Simulation summary

cubic Na3SbSe4 in I-43m
functional: r²SCAN
cell volume V (16 atoms): 421.5 Å³
volume per atom: 26.35 Å³

InGa3P4 in P3m1
functional: PET-MAD-S 1.6 (machine-learned potential)
cell volume V: 172.6 Å³
number of formula units Z: 1